At the EAM (force field) level, B20 AlPt (P213) shows a C11 of 134.5 GPa, a C12 of 153.5 GPa and a C44 of 20.16 GPa.
At the strained cells' levels (r2SCAN, without spin-orbit coupling) level, ordered Sn0.25Ge0.75Se (R3m) (temperature: 900, bands: hse06, carriers: electrons, doping: 19) shows a CBM deformation potential E_def of 2.7 eV.
At the r2SCAN+rVV10 level, Br2I2PdTl2 (Pmm2) shows a me* of 0.62 m₀.
At the DFT-HSE06 level, holes trapped by the film itself in amorphous LaAlO3 (remark: this method missed its lab check; a learned potential made the glass) shows a site-to-site standard deviation of the vertical transition level (+1 → 0) relative to the valence band maximum of 0.22 eV.
According to DFT-r2SCAN, GaNiRh2 (P4/mmm) has an imaginary part of the interband dielectric function at 3 eV of 15 and an imaginary part of the interband dielectric function at 5 eV of 5.9.
According to PET-OMat-S+D3(BJ) (machine-learned potential), trigonal Se (under biaxial strain of -2.25% in the (10-10) plane) has a min. optical phonon freq. at Γ (imag. as negative) of 118.8 cm^-1.
According to DFT-HSE06, Cs2F12PuV3 (C2/m) has a largest absolute integrated magnetization in any Pu atomic sphere of 4.40 μ_B and a largest absolute integrated magnetization in any V atomic sphere of 2.26 μ_B.
At the r2SCAN+U level, Ba3Mn2O9Ti (P63/mmc) shows a main component Vzz of the EFG tensor at Mn of -0.74 ×10²¹ V/m², a quadrupole asymmetry parameter for manganese of 0.00, an absolute value of the nuclear quadrupole coupling constant of manganese of 5.94 MHz, a highest-frequency Mn NQR line of 1.78 MHz, a main component Vzz of the EFG tensor at Ti of 1.02 ×10²¹ V/m² and a quadrupole asymmetry parameter for titanium of 0.00.
According to DFT-r2SCAN, Mo3N6Zn (R3m) has a formation energy from the elements of -0.41 eV per atom.
At the DFT-r2SCAN level, B5Ba3O14PZn (Pmn21) shows a Fröhlich α (electrons) of 3.24, an electron polaron binding energy of 165 meV, an electron effective mass including polaronic renormalisation of 1.2 m₀ and a mean energy of the longitudinal polar phonons of 49 meV.
According to DFT-HSE06, Rb5RuO4 (P4/nmm) has a theoretical direct gap Eg^dir of 0.19 eV.
At the r2SCAN+rVV10 level, NaBaBi (P-62m) (at 300 K) shows an a-axis lattice thermal conductivity of a single 100 nm grain of 1.3 W/mK, a lattice thermal conductivity along the b axis within a single 100 nm grain of 1.3 W/mK and a lattice thermal conductivity κL of an individual 100 nm crystallite along the c axis of 1.8 W/mK.